First-principles data

We ran r2SCAN+rVV10 on glassy Al0.65Na0.35Ox (remark: a learned potential made the glass) and found that its mean Born charge (Al) is 2.47 e, its mean Born charge (Na) is 1.06 e and its mean Born charge (O) is -1.72 e. We ran r2SCAN+rVV10 on glassy Hf0.6Ta0.29Al0.11Ox (remark: a learned potential made the glass) and found that its mean Born charge (Al) is 3.11 e, its mean Born charge (Hf) is 5.11 e, its mean Born charge (O) is -2.43 e and its mean Born charge (Ta) is 5.73 e. We ran r2SCAN+rVV10 on glassy Se0.63Ge0.37 (remark: a learned potential made the glass) and found that its mean Born charge (Ge) is 2.35 e and its mean Born charge (Se) is -1.38 e. We ran r2SCAN+rVV10 on amorphous In48Ga36Sn16 oxide (remark: a learned potential made the glass) and found that its mean Born charge (Ga) is 2.97 e, its mean Born charge (In) is 3.27 e, its mean Born charge (O) is -2.08 e and its mean Born charge (Sn) is 4.01 e.